Simulation summary

At the DFT-PBEsol level, ordered In2.5Ga0.5S4 in #82 (+2% uniaxial strain along [110]) shows a minimum optical phonon frequency ω_min at the Γ point (imaginary modes negative) of 23.28 cm-1.
At the DFT-PBEsol level, ordered Mg0.5Hg0.5Se0.75Te0.25 in #160 shows a minimum optical phonon frequency ω_min at the Γ point (imaginary modes negative) of 18.26 cm-1.